Computed values

## alpha-O6P2Zn (C2/c)
r²SCAN+rVV10 results
conventional cell volume (Z = 4): 402.8 Å³

## ScNbGe (P4/nmm)
r²SCAN results
cell volume V (6 atoms): 114.2 Å³

## AsGa2Mg4N8P (Pm)
r²SCAN results
unit cell volume (Z = 1): 181.9 Å³

## NbNi3 (Fmmm)
LDA results
volume of the unit cell (16 atoms): 187.1 Å³

## AuLiMgSn (F-43m)
r²SCAN results
cell volume: 290.9 Å³
number of atoms in the cell: 16

## Bi2CaGa2 (P63/mmc)
PBEsol results
volume of the unit cell (Z = 2): 294.7 Å³

## I3PbTl (I4/mcm)
r²SCAN results
volume of the unit cell: 925.3 Å³
number of atoms in the cell: 20

## In5Lu5Se2Te8 (R-3m)
r²SCAN results
cell volume V (hexagonal axes): 1918 Å³
number of formula units Z: 3

## Ag2Pd (Pnma)
MACE-MPA-0 (machine-learned potential) results
cell volume V: 208.9 Å³
number of formula units Z: 4

## InSbTe2 (P4/mmm)
r²SCAN results
unit cell volume: 123.6 Å³
number of atoms in the cell: 4

## Hg2MgTe3 (Imm2)
HSE06 results
unit cell volume (12 atoms): 417.6 Å³

## AsBInN (R3m)
PBEsol results
volume of the conventional unit cell (hexagonal axes, 12 atoms): 177.7 Å³
volume per atom: 14.81 Å³

## O7Sr3Zr2 (Cmc21)
r²SCAN results
volume of the conventional unit cell (48 atoms): 710.4 Å³
volume per atom: 14.80 Å³

## O8Si3Ti (P-43m)
PBEsol results
conventional cell volume (Z = 1): 98.82 Å³

## AlBN2 (Imm2)
r²SCAN+D3(BJ) results
volume of the conventional unit cell: 304.7 Å³
number of atoms in the cell: 32

## CaN2O4Ta2Zn (I-42m)
r²SCAN+D3(BJ) results
conventional cell volume: 232.4 Å³
number of atoms in the cell: 20